Q: What does r²SCAN+rVV10 give for C₄H₈CuF₂N₂O₂ in P2₁/c?
A: The square root of the a-axis mean-square displacement of N at 298 K is 0.130 Å, the √⟨u_b²⟩ of N at 298 K is 0.193 Å, the 298 K rms displacement ⟨u_c²⟩^(1/2) of nitrogen atoms is 0.155 Å, the square root of the a-axis mean-square displacement of H at 298 K is 0.196 Å, the √⟨u_b²⟩ of H at 298 K is 0.240 Å and the 298 K rms displacement ⟨u_c²⟩^(1/2) of hydrogen atoms is 0.191 Å.

Task: estimate the r2SCAN result for La₃Ga₅SiO₁₄ in P3.
Answer: 298 K rms displacement ⟨u_c²⟩^(1/2) of lanthanum atoms 0.081 Å, rms thermal displacement of La atoms normal to the c axis at 298 K 0.084 Å, 298 K rms displacement ⟨u_c²⟩^(1/2) of gallium atoms 0.076 Å, rms thermal displacement of Ga atoms normal to the c axis at 298 K 0.089 Å, 298 K rms displacement ⟨u_c²⟩^(1/2) of silicon atoms 0.068 Å and rms thermal displacement of Si atoms normal to the c axis at 298 K 0.084 Å